columbite iron(II) niobate
functional: r2SCAN
unit cell volume (Z = 4): 410.0 Å³

Na3Ba3BiP2 [P-6]
functional: PET-MAD-S 1.6+D3(BJ) (machine-learned potential)
unit cell volume: 275.2 Å³
number of atoms in the cell: 9

PdInO2 [P6_3/mmc]
functional: SevenNet-l3i5 (machine-learned potential)
unit cell volume: 117.5 Å³
number of formula units Z: 2
volume per atom: 14.69 Å³

ZrTa2C2Si [P-3m1]
functional: MACE-MPA-0 (machine-learned potential)
unit cell volume: 83.01 Å³
number of formula units Z: 1

lanthanum oxide (La2O3) [R-3c]
functional: HSE06
unit cell volume (hexagonal axes): 525.8 Å³
number of formula units Z: 6

Ti2Sb3Se2S2 [P-1]
functional: r2SCAN+D4
unit cell volume: 913.3 Å³
number of formula units Z: 4

HgCd6Se5Te2 [R3m]
functional: r2SCAN
unit cell volume (hexagonal axes, 42 atoms): 1290 Å³

Cs2TlAlF6 [Fm-3m]
functional: PBE
unit cell volume (40 atoms): 782.8 Å³

Sr2AgPd3Al4 [P-4m2]
functional: PET-OMat-S (machine-learned potential)
unit cell volume: 209.1 Å³
number of formula units Z: 1

IrCoNi2Al4 [I4mm]
functional: r2SCAN-L
unit cell volume: 195.7 Å³
number of atoms in the cell: 16

Sc2InHf2N5 [R-3m]
functional: PBE
unit cell volume (hexagonal axes, Z = 3): 393.8 Å³
volume per atom: 13.13 Å³

In6AlP5Sb2 [R3m]
functional: MS-B86bl
unit cell volume (hexagonal axes, Z = 3): 1171 Å³

Ba2ZnAl7 [P-4m2]
functional: r2SCAN
unit cell volume: 233.5 Å³
number of formula units Z: 1
volume per atom: 23.35 Å³

SnSi2C3 [P3m1]
functional: r2SCAN+rVV10
unit cell volume (Z = 1): 75.55 Å³
volume per atom: 12.59 Å³

CsCl-type TaW
functional: PBE
unit cell volume (Z = 1): 34.11 Å³

TiHf2SiO8 [Pm]
functional: r2SCAN
unit cell volume (12 atoms): 128.9 Å³

GeSi3C6 [R3m]
functional: GFN1-xTB (tight binding)
unit cell volume (hexagonal axes): 319.6 Å³
number of formula units Z: 3

TaAuCuZn [F-43m]
functional: r2SCAN+SOC
unit cell volume: 243.7 Å³
number of atoms in the cell: 16

Ga5As2PS3 [Pmm2]
functional: r2SCAN
unit cell volume (Z = 1): 245.9 Å³

Ag2Sb [P4/nmm]
functional: PET-OMat-S (machine-learned potential)
unit cell volume: 129.1 Å³
number of atoms in the cell: 6

Pd3AuGa4 [R3]
functional: r2SCAN
unit cell volume (hexagonal axes, 24 atoms): 365.3 Å³

Nb3CON [Imm2]
functional: PBEsol
unit cell volume (Z = 4): 275.7 Å³

BaCoGeO [P4/nmm]
functional: r2SCAN+rVV10
unit cell volume (8 atoms): 138.2 Å³

Sc8TiN6 [R-3]
functional: r2SCAN
unit cell volume (hexagonal axes): 621.0 Å³
number of atoms in the cell: 45